SrCr2C2 (space group I4/mmm)
functional: hybrid DFT (HSE06)
DOS within ~0.2 eV of EF: 0.229 states/eV per atom
spin polarisation of the electronic states near the Fermi level: 1.35 %
largest atomic spin magnetic moment: 2.275 Bohr magnetons

rhombohedral LaPd2Ga (space group R-3m), in the LaPd2Sn lattice
functional: WC
DOS within ~0.2 eV of EF: 0.579 states/eV per atom
average Fermi velocity: 5.322 10⁵ m/s

rhombohedral AlB3N3Sb (space group R3m)
functional: LAK
DOS within ~0.2 eV of EF: 0.144 states/eV per atom

Pd4Ag3, (101) film, roughly 8 Å in thickness, a {771} face of the cubic parent, outermost silver substituted with gold
functional: hybrid DFT (HSE06)
DOS within ~0.2 eV of EF: 0.405 states/eV per atom